DFT results

We ran DD-PBE0 on a neutral S-on-Si antisite in Ba$_{2}$SiS$_{4}$ in Ama2 (calculated in a cell of 28 atoms) and found that its calculated largest spacing between adjacent energy levels near the Fermi level is 2.954 eV and its calculated occupied-unoccupied gap is 2.954 eV.